Computed values

formula & space group & functional & result \\
\hline
LiMgPdSn-type CrFeCoGe & - & r2SCAN+rVV10 & volume of the unit cell (16 atoms) 180.9 Å³ \\
BaZn2GaSn & Fmm2 & PBEsol & volume of the unit cell 459.2 Å³; number of atoms in the cell 20; volume per atom 22.96 Å³ \\
LiCu2TaS4 & P-42m & PBEsol & volume of the unit cell (Z = 1) 177.8 Å³ \\
MgNi2(SeO3)2Cl2 & C2/m & r2SCAN+U & volume of the unit cell (Z = 2) 375.4 Å³ \\
Nb2WMo & Cmm2 & PBE & volume of the unit cell 135.3 Å³; number of formula units Z 2 \\
BaIrSnGe & P4/nmm & PET-MAD-S 1.6 (machine-learned potential) & volume of the unit cell (8 atoms) 217.3 Å³ \\
Tl3Zr6N4 & P63/mmc & r2SCAN & volume of the unit cell (Z = 2) 432.1 Å³ \\
CdCu8 & I4/mmm & SevenNet-l3i5 (machine-learned potential) & volume of the unit cell (18 atoms) 231.7 Å³ \\
α-cristobalite-like carbon dioxide & P41212 & r2SCAN & volume of the unit cell (Z = 4) 89.91 Å³ \\
yttrium orthoscandate (YScO3) & Imma & SCAN+rVV10 & volume of the unit cell 249.3 Å³; number of atoms in the cell 20 \\
In4S3 & C2/m & r2SCAN & volume of the unit cell 781.8 Å³; number of atoms in the cell 28 \\
rock-salt HfN & Fm-3m & rev-vdW-DF2 & volume of the unit cell (8 atoms) 92.06 Å³ \\